Within GGA-PBEsol, monoclinic ordered MgTe₀.₂₅Se₀.₇₅ in Cm, #8 is found to have a mean interatomic distance between tellurium and its 4 nearest neighbouring atoms of 2.737 Å and a mean interatomic distance between selenium and its 4 nearest neighbouring atoms of 2.590 Å.

trigonal Sn₂O in P-3m1, #164 was studied in DFT-LDA, where its electronic density of states near the Fermi level (within about 0.2 eV) equals 0.424 states/eV per atom and its average v_F equals 9.265 10⁵ m/s.

Within the learned potential PET-MAD, at its own relaxed structure and not DFT's, orthorhombic MgNaSbO₄ in Pmma, #51 is found to have a V_0 (MLIP-relaxed structure) of 13.14 Å³/atom, a formation energy from a machine learning potential at its own optimized geometries of -2.083 eV per atom and a formation energy with respect to competing phases, with relaxations and energies from the same ML interatomic potential of 44 meV atom⁻¹.

tetragonal gadolinium oxyhydroxide in P4/nmm, #129 was studied in r²SCAN, where its net magnetization equals 0.00 μ_B/atom.